Simulation summary

- orthorhombic TiBaO3: PET-OMat-S (machine-learned potential) volume of the conventional unit cell 135.9 Å³, number of atoms in the cell 10
- WC-type VN (No. 187): OFR2 volume of the conventional unit cell 16.92 Å³, number of formula units Z 1
- Nb3Co4Si4 (Immm): PBE volume of the conventional unit cell 289.1 Å³, number of formula units Z 2
- In2ZnCd3 (No. 123): LDA volume of the conventional unit cell 124.5 Å³, number of formula units Z 1
- Ni2Co2GeSi3 (No. 6): LDA volume of the conventional unit cell 92.67 Å³, number of formula units Z 1
- CuNaI2 (No. 122): r2SCAN volume of the conventional unit cell 552.8 Å³, number of formula units Z 4, volume per atom 34.55 Å³
- Ga2InY3La3Ge3 (No. 5): HSE06 volume of the conventional unit cell 630.1 Å³, number of atoms in the cell 24
- CB4Cl6O (R3m): r2SCAN+D3(BJ) volume of the conventional unit cell (hexagonal axes, Z = 3) 767.7 Å³
- UBC (No. 63): HSE06 volume of the conventional unit cell 137.1 Å³, number of atoms in the cell 12
- TiGa2MgO6 (No. 33): r2SCAN volume of the conventional unit cell 413.6 Å³, number of formula units Z 4
- CrLaSi2 (No. 63): r2SCAN (remark: not the ground state) volume of the conventional unit cell 315.2 Å³, number of atoms in the cell 16
- Mn(OH)3 (P1): r2SCAN+rVV10 volume of the conventional unit cell (Z = 2) 113.4 Å³